First-principles data

- hexagonal TiTaCo6 (space group P-6m2): r²SCAN lowest zone-centre optic mode frequency (negative when imaginary) 126.0 1/cm
- CaMg4Pd (space group Cmcm), wavelength: 532, thickness: 10: PBEsol, from the optical spectrum plasma frequency of the Drude term 5.03 eV
- TlPdBr3 (space group Pmma): r2SCAN+rVV10 heat of formation -0.6 eV atom⁻¹
- nickeline (NiAs) (space group P63/mmc), +2% biaxial strain in the (11-20) plane, other dimensions held: PET-OMat-S (machine-learned potential) energy difference ΔE with respect to the unstrained lattice 9.510 meV per atom, mean in-plane stress (negative in compression) 4.991 GPa
- orthorhombic Mn4PbSb3 (space group Cmcm): r²SCAN volumetric mass density 7.45 g/cc, decomposition energy (negative if stable) 33 meV per atom, cohesive energy (E_coh) 3.07 eV atom⁻¹, N(E_F) 0.39 per eV per atom
- trigonal YGaI (space group P-3m1): r2SCAN+rVV10 barrier height for layer gliding 1.23 meV Å⁻², interlayer slip barrier (harder-to-shear interface if there are two) 1.23 meV Å⁻²
- rhombohedral RbLaS2 (space group R-3m): GGA-PBE volumetric mass density 3.84 g/cc, decomposition energy (negative if stable) -147 meV per atom, cohesive energy (E_coh) 4.69 eV atom⁻¹
- tetragonal LiCu2NbS4 (space group P-42m): r²SCAN heat of formation -0.9 eV atom⁻¹
- CsRb3O2 (space group P-4m2): r²SCAN volumetric mass density 4.32 g/cc, decomposition energy (negative if stable) 26 meV per atom, cohesive energy (E_coh) 2.48 eV atom⁻¹
- trigonal AuPd2AgSn2 (space group P-3m1): GGA-PBE D(E) averaged from about 0.2 eV below to about 0.2 eV above E_F 0.278 states/eV per atom
- tetragonal AlInP2 (space group P-4m2): GGA-PBEsol highest zone-center phonon frequency of the computed cell 412.4 1/cm, energy of mixing ΔE_mix (reference states: InP and AlP, both in space group F-43m) 10.88 meV per atom
- tetragonal EuAu2P2 (space group I4/mmm): r²SCAN maximum local magnetic moment 6.81 μB, magnetisation μ_0M 0.00 T, absolute spin polarisation at the Fermi level 0.0 %, magnetic energy difference ΔE = E_other − E_FM (lowest-energy other order) -5 meV per magnetic atom
- monoclinic Na2GeSeCl2 (space group P21/m): r2SCAN+rVV10 heat of formation -1.5 eV atom⁻¹
- tetragonal KPbNbTcO6 (space group P4/nmm): r2SCAN+rVV10 volumetric mass density 7.01 g/cc, decomposition energy (negative if stable) -8 meV per atom, cohesive energy (E_coh) 5.66 eV atom⁻¹
- rhombohedral TiSiC2 (space group R3m), under uniaxial strain of +1% in the [1-100] direction: GGA-PBEsol speed of sound (longitudinal, polycrystalline) 8.763 km s⁻¹, v_t (polycrystal) 4.300 km s⁻¹, θ_D^el 634.5 K
- monoclinic TiSnS2Se2 (space group P2/m), two-dimensional crystal, N = 2 layers: PBE+D3(BJ) cleaving energy 0.4 J m⁻²
- trigonal Al3PAs2 (space group P3m1): GW (G0W0@PBE) computed bandgap energy 2.0 eV
- hexagonal LaAl3 (space group P63/mmc): r²SCAN (remark: doubtful) D(E) averaged from about 0.2 eV below to about 0.2 eV above E_F 0.482 states/eV per atom
- tetragonal Ba2CdWO6 (space group I4/m): a calculation of effective masses (r2SCAN on HSE06's structure, without spin-orbit coupling) hole effective mass in the lightest direction 0.99 mₑ, highest hole effective mass in any crystal direction 1.03 mₑ, separation ΔE between the top valence band and the next lower band at the hole band edge 0.34 eV, smallest vertical gap to the next band up among states near the conduction band edge 0.42 eV, smallest energy separation to the next band among states near the valence band maximum 0.00 eV
- orthorhombic ZnGaBS4 (space group P222): r2SCANh net spin moment 0.0 μ_B/atom
- HgSi3Te6 (space group P-1), no spin: GGA-PBE heat of formation 0.0 eV atom⁻¹
- orthorhombic K2CuBr2Cl2 (space group Cmmm): r2SCAN+rVV10 heat of formation -1.5 eV atom⁻¹
- orthorhombic K3NbO2(O2)2 (space group Imm2): r2SCAN+rVV10 volumetric mass density 2.75 g/cc, decomposition energy (negative if stable) 193 meV per atom, cohesive energy (E_coh) 4.46 eV atom⁻¹
- La2GaGe2 (space group P4/mbm): r²SCAN bulk elastic modulus 60 GPa